DFT results

1. FeAl3Si2 (space group Pbcn), P at infinite dilution: r2SCAN (remark: it replaces Si) dissolution energy at saturation 1.14 eV, ΔV -1.2 Å³ per solute atom
2. mitrofanovite Pt3Te4, Al at infinite dilution: r2SCAN+rVV10 (remark: it replaces Te) dissolution energy at saturation 1.68 eV, ΔV 0.6 Å³ per solute atom
3. SrNi2P2 (space group I4/mmm), Ba at infinite dilution: r2SCAN (remark: it replaces Sr) dissolution energy at saturation 0.24 eV, ΔV 6.2 Å³ per solute atom
4. Eu3InO (space group Pm-3m), dilute nitrogen at the oxygen position (N_O): r2SCAN+rVV10 dissolution energy at saturation 0.02 eV, ΔV 2.9 Å³ per solute atom, magnetic moment of the solute atom -0.2 μB
5. Ba2Nb5O9 (space group P4/mmm), Sb at infinite dilution: r2SCAN (remark: it replaces Nb) dissolution energy at saturation 3.61 eV, ΔV 3.6 Å³ per solute atom
6. 3R-NbSe2 (space group R3m), Cu at infinite dilution: r2SCAN+rVV10 (remark: it replaces Nb) dissolution energy at saturation 1.73 eV, ΔV -2.6 Å³ per solute atom, magnetic moment of the solute atom -0.3 μB
7. B2 RuAl (space group Pm-3m), dilute Ta solute: r2SCAN (remark: it replaces Al) dissolution energy at saturation 0.02 eV, ΔV 5.3 Å³ per solute atom
8. MgAg2In (space group Fm-3m), Hf at infinite dilution: r2SCAN (remark: it replaces Mg) dissolution energy at saturation 0.76 eV, ΔV 2.2 Å³ per solute atom
9. B2 ScAu, Cu at infinite dilution: r2SCAN (remark: it replaces Au) dissolution energy at saturation -0.01 eV, ΔV -3.8 Å³ per solute atom